| Crystal | Space group | Functional | Result |
|---|---|---|---|
| Cu$_4$In$_7$Sb | R3m, #160 | PBE | unit-cell volume (hexagonal axes) 797.1 Å³; number of atoms in the cell 36 |
| LaBi$_3$O$_6$ | Ia$\bar{3}$, #206 | r2SCAN | conventional cell volume (80 atoms) 1398 Å³; volume per atom 17.47 Å³ |
| Al$_4$Bi$_3$As | I$\bar{4}$2m, #121 | r²SCAN+rVV10 | cell volume V 468.3 Å³; number of formula units Z 2 |
| PbSn$_3$Te$_3$Se | Amm2, #38 | HSE06 | unit-cell volume (16 atoms) 509.8 Å³; volume per atom 31.86 Å³ |
| ZnGePAs | I212121 | LDA | unit-cell volume (16 atoms) 335.2 Å³ |
| T1-phase NaNbO$_3$ | Cmcm, #63 | PBE | unit cell volume (Z = 8) 486.4 Å³ |
| GeO$_2$ | C2/c, #15 | SevenNet-l3i5+D3(BJ) (machine-learned potential) | conventional cell volume (Z = 16) 640.7 Å³ |
| BiNbO$_4$ | Pnna, #52 | r2SCAN | conventional cell volume 336.0 Å³; number of atoms in the cell 24 |